Calculated properties

1. monoclinic Ce2CoNi2 (space group C2/m): r²SCAN magnetic moment on the cerium atom -0.23 Bohr magnetons, magnetic moment on the cobalt atom 0.59 Bohr magnetons, magnetic moment on the nickel atom 0.14 Bohr magnetons
2. triclinic Ba2Mo2O4(OH)F7 (space group P-1): r²SCAN theoretical band gap 3.77 eV